Simulation summary

Calculations on amorphous Hf73Nb17La10 oxide with r2SCAN+rVV10 (remark: a learned potential made the glass) yield a volumetric mass density of 8.20 g cm⁻³. With r2SCAN, we obtain for Ruddlesden-Popper Ba2SnO4 in I4/mmm an effective hole mass parallel to the ab plane of 2.7 mₑ and a c-axis hole effective mass of 1.7 mₑ. With PBEsol+DMFT at 600 K with a fixed double counting, we obtain for tetragonal Ni8Sn in I4/mmm, no. 139 (double counting: fixed, bands: pbesol, kelvin: 600) a magnetic-ion PDOS normalized to the total DOS at the poorer DMFT gap edge (0 when the gap is absent or determined by a wide band) of 0.00 %. Calculations on trigonal KSrMoF6 in P-31c, no. 163 with r2SCAN+U yield a nearest-neighbour Mo–F distance of 2.07 angstrom, a nearest-neighbour Sr–F distance of 2.43 angstrom and a nearest-neighbour K–F distance of 2.64 angstrom. With vdW-DF2, we obtain for tetragonal Ba2Al in I4/mmm, no. 139 (remark: without LO-TO splitting) a highest Γ-point phonon frequency of 143 1/cm. Calculations on hexagonal Eu2IrGa3 in P63/mmc, no. 194 with r2SCAN yield a number of electrons in occupied 4s states per Ga atom of 1.0, an occupied Ga 4s band centre relative to EF of -6.51 eV, a number of electrons in occupied 4p states per Ga atom of 2.0 and an occupied Ga 4p band centre relative to EF of -2.94 eV. With r2SCAN, we obtain for tetragonal Y2TiAu3Al4 in P-4m2, no. 115 an atomic volume of 19.6 Å3/atom. With r2SCAN, we obtain for orthorhombic Ti6MnRu5 in Immm, no. 71 a color coordinate L* of 83, a CIELAB a* of -3, a color parameter b* of 1 and a CIE 1976 a,b chroma of 3. Calculations on kagome Fe3Sn2 with r2SCAN yield a formation energy of 0.07 eV/atom. With HSE06, we obtain for tetragonal Cs3CoBr5 in I4/mcm, no. 140 an optical dielectric constant of 2.87, an optical index n of 1.69, a birefringence Δn of 0.008, a sub-bandgap reflectance of 0.066 and a high-frequency polarizability α∞ of 31.1 Å³ per formula unit. With r2SCAN, we obtain for Hf2Ti2N3 in C2/m a Fermi-level DOS including spin-orbit effects of 0.42 per eV per atom and a cohesive energy including spin-orbit coupling of 6.84 eV/atom. With LDA, we obtain for trigonal Zr2Sn2S5Se3 in P3m1, no. 156 (at 2 gigapascals) a computed min. direct gap of 1.133 eV. With HSE06, we obtain for orthorhombic AgAlS2 (010) in Pna21, no. 33 (film thickness 11.8 Å) a computed min. direct gap of 3.261 eV. As measured, bulk AgAlS2 (chalcopyrite, I-42d) has a band gap of 3.13 eV. With r2SCAN, we obtain for interstitial Zn in Cu8Ge3 in C2/m (remark: for that concentration alone, with the framework broken) a Zn binding energy (one added atom) of -0.25 eV. With r2SCAN, we obtain for rhombohedral Zr2IrAl3 in R-3m, no. 166 a reflectance at 450 nm of 49 %, a reflectance at 550 nm of 57 %, a reflectance at 633 nm of 61 % and a reflectance at 650 nm of 60 %. With r2SCANh, we obtain for orthorhombic PbCu3InS4 in Ama2, no. 40 (same cell size and shape as BaCu3InS4) a threshold energy for strong absorption (10 per micrometer) of 2.286 eV, a spectral reflectance at 589 nm of 31.58 %, a refractive index at 589 nm of 3.537, a k at 589 nm of 0.307, a refractive index at 193 nm of 2.186 and a k at 193 nm of 1.948. Calculations on orthorhombic MgZnSe2 in Pna21, no. 33 with r2SCAN+rVV10 yield an electron effective mass for density of states calculations of 0.18 mₑ, a CB effective density of states at room temperature of 1.9e+18 cm⁻³, a gap to the next-higher conduction band of 0.94 eV, a mh* of 1.4 mₑ, a hole DOS mass mdh of 2.2 mₑ and a 300 K effective density of valence-band states NV of 8.1e+19 cm⁻³. Calculations on rhombohedral Ca2CoPt3 in R-3m, no. 166 with PBEsol (remark: not the ground state) yield an elastic stiffness constant C13 of 77.52 GPa, an elastic stiffness constant C33 of 230.4 GPa, an elastic stiffness constant C44 of 45.95 GPa, a largest single-site spin moment (m_max) of 1.353 Bohr magnetons, an isotropic Poisson ratio (VRH) of 0.293 and a vL (polycrystal) of 4.282 km/s. With r2SCAN+rVV10, we obtain for the NbGa3(001) (I4/mmm)/ZnS(100) (F-43m) interface (remark: this method failed a lab check: work of separation) a W_sep of 1.68 J m⁻². With r2SCAN+U, we obtain for tetragonal Tl4V3F10 in I4/mmm, no. 139 a number of electrons in occupied 2p states per F atom of 5.6 and a fluorine 2p band centre (filled states only, valence band top at zero) of -6.01 eV. Calculations on orthorhombic Cs2Mn3Te4 (011) in Ibam, no. 72 (Mn-terminated, with Te beneath, from the bulk band edges) with r2SCAN+rVV10 yield a valence band maximum below the vacuum level of 5.37 eV. With r2SCAN, we obtain for tetragonal LaMg4Ge2 in P42/mnm, no. 136 a La-5d N(EF) per eV per La atom of 0.87, a La-4f N(EF) per eV per La atom of 0.078, a Ge-4s N(EF) per eV per Ge atom of 0.021 and a Ge-4p N(EF) per eV per Ge atom of 0.15. Calculations on rhombohedral La2PtAl3 in R-3m, no. 166 with HSEsol yield a near-Fermi-level density of states (DOS, window half-width ≈ 0.2 eV) of 0.435 states/eV per atom. Calculations on orthorhombic Sr2Pd2Al in Fdd2, no. 43 with r2SCAN yield a Δa/a (%) per 1% ΔV/V of 0.38, a relative change in lattice constant b (%) for a volume expansion of 1% of 0.22 and a relative change in cell parameter c (%) for a relative volume change of 1% of 0.40. Calculations on tetragonal Ba2Pd3AgGe4 in P-4m2, no. 115 with r2SCAN yield a formation energy of -0.57 eV/atom. With r2SCAN+rVV10, we obtain for monoclinic La6CSe3S2 in C2/m, no. 12 a bulk modulus B0 of 81 GPa. Calculations on monoclinic BaTa2N4 in Cc, no. 9 with HSE06 yield a computed band gap Eg of 3.63 eV. With r2SCAN, we obtain for KTP-type TlTiO(PO4) an electron effective mass for density of states calculations of 4.9 mₑ, a CB effective density of states at room temperature of 2.7e+20 cm⁻³, a gap to the next-higher conduction band of 0.00 eV, a mh* of 2.4 mₑ, a hole DOS mass mdh of 3.4 mₑ and a 300 K effective density of valence-band states NV of 1.6e+20 cm⁻³. Calculations on trigonal Lu2CH2 in P-3m1, no. 164 with r2SCAN yield an EFG tensor eigenvalue Vzz for Lu of 3.60 ×10²¹ V/m², an EFG asymmetry parameter η at the Lu site of 0.00, a magnitude of CQ(Lu) of 304 MHz, a highest Lu NQR frequency of 65.1 MHz, an EFG tensor eigenvalue Vzz for C of 0.80 ×10²¹ V/m² and an EFG asymmetry parameter η at the C site of 0.00. With r2SCAN, we obtain for Ag5AuIn2 in Pbam a Fermi-level DOS including spin-orbit effects of 0.27 per eV per atom. With r2SCAN, we obtain for tetragonal Sr2PdPt3As4 in P-4m2, no. 115 an ωp of 3.81 eV, an rms electron group velocity at EF of 4.32 ×10⁵ m/s, a ρ·λ of 18.3 ×10⁻¹⁶ Ω m², a minimum plasma frequency of 2.64 eV, a max. plasma freq. of 4.28 eV and a product of bulk resistivity and mean free path (ρ0λ) along the optimal axis of 14.1 ×10⁻¹⁶ Ω m². With r2SCAN with HSE06 band edges, we obtain for antisite cadmium on the silver sublattice in tetragonal AgCd2AlS4 in I-42m, no. 121 a transition level ε(0/+) measured from the VBM of 2.43 eV and a transition level ε(0/+) measured down from the CBM of 0.04 eV.